Cd3ZnTe4 (P-43m), Te migration by the interstitial mechanism, path: the easiest by r2SCAN+rVV10 on a learned potential's paths => migration energy 0.30 eV
fluorite-type CoSi2, V_Si-mediated As_Si diffusion by DFT (r2SCAN) => migration barrier in all three dimensions 2.03 eV, highest transition state energy for dopant hopping 2.03 eV
alpha-SeSn (Pnma), vacancy-mediated Se self-diffusion, ion charge: -2, path: the easiest by HSE06 on a learned potential's paths => migration energy 0.66 eV
Ba2Sb2Zn (Ibam), vacancy-mediated Zn self-diffusion, ion charge: 2, path: the easiest by HSE06 on a learned potential's paths => migration energy 1.35 eV